Simulation summary

Within GGA-PBEsol, Cu2V3Cl8 (R-3m) is found to have a frontier d-electron bandwidth W of 1.21 eV, a largest transfer integral within the frontier d-band manifold of 0.206 eV, an effective lattice dimensionality set by the strong intersite hopping amplitudes of 2 and a spread of the on-site energies of the frontier d orbitals of 0.11 eV.